SbOCl (space group P2$_{1}$/c)
functional: r²SCAN+rVV10
volume of the unit cell: 784.8 Å³
number of formula units Z: 12

Be$_{8}$MgC$_{3}$N$_{2}$ (space group P$\bar{3}$m1)
functional: r2SCAN
unit cell volume (Z = 1): 98.70 Å³